Mn8CrSc3 [P1] | r2SCAN meta-GGA | cell volume V (Z = 1): 200.8 Å³
CuAg2SbO4 [P-1] | r²SCAN+rVV10 | cell volume V (32 atoms): 433.0 Å³
CsKUBr6 [F-43m] | r2SCAN meta-GGA | cell volume V (36 atoms): 1353 Å³
AuAsO4 [I-4] | HSEsol | cell volume V (12 atoms): 160.3 Å³
Ru2Cs3As3 [P21/m] | r²SCAN+rVV10 | cell volume V (16 atoms): 464.2 Å³
InTi6Sb [Pm-3] | r2SCAN meta-GGA | cell volume V: 146.0 Å³ | number of atoms in the cell: 8
VTlBa2O6 [I4/m] | GGA-PBEsol | cell volume V: 275.1 Å³ | number of atoms in the cell: 20
WNb6 [C2/m] | GGA-PBEsol | cell volume V (14 atoms): 239.8 Å³ | volume per atom: 17.13 Å³
La4Ni6Pt2SiGe7 [I-42m] | GGA-PBEsol | cell volume V: 680.8 Å³ | number of formula units Z: 2
CSi7 [P3m1] | MACE-MPA-0 (machine-learned potential) | cell volume V (Z = 1): 144.0 Å³
BiNbTi [P4/nmm] | r²SCAN+SOC | cell volume V (6 atoms): 118.3 Å³
S (sulfur) [P3221] | r2SCAN meta-GGA | cell volume V: 82.16 Å³ | number of atoms in the cell: 3